Calculated properties

Y4PdGa (space group C2/c)
functional: r²SCAN
distance to the convex hull: 95 meV per atom
E_coh per atom: 4.40 eV atom⁻¹
density of states at the Fermi energy: 0.93 per eV per atom
γ_band: 13.20 mJ/(mol K²)
D_calc: 5.45 g/cm3

SrPd2SnSb (space group P4/nmm)
functional: r²SCAN
distance to the convex hull: 0.0 meV per atom
E_coh per atom: 3.98 eV atom⁻¹
density of states at the Fermi energy: 0.46 per eV per atom
γ_band: 5.45 mJ/(mol K²)
D_calc: 7.77 g/cm3
formation enthalpy with spin-orbit coupling: -0.810 eV atom⁻¹